Calculations on CaHgPH (No. 166) with MS-B86bl yield a m_h* (harmonic average over directions) of 0.117 mₑ.
With r²SCAN, we obtain for NaHgSe (No. 12) ([001] axis strained uniaxially by +1%) a m_h* (harmonic average over directions) of 0.526 mₑ.
With GGA-PBEsol, we obtain for Mg2Sb2SeS3I2 (No. 8) a m_h* (harmonic average over directions) of 0.668 mₑ, a VRH shear modulus G of 24.28 GPa, a polycrystalline Young's modulus (Hill) of 60.32 GPa, a maximum zone-centre phonon frequency ω_max of the modelled cell of 310.0 cm⁻¹, an energy relative to the composition-weighted average of MgSbSe2I and MgSbS2I in their C2/m forms of -0.534 meV/atom and a ν_VRH of 0.242.
Calculations on La2AlInO6 (P21/c) with r2SCAN+rVV10 yield a m_h* (harmonic average over directions) of 1.415 mₑ.